Calculated properties

crystal, space group, theory, compression modulus [GPa]
3R-ZrCl2, R3m, r²SCAN, 27
Ga1 In2 N5 Y2, #166, PET-OMAD-S (machine-learned potential), 167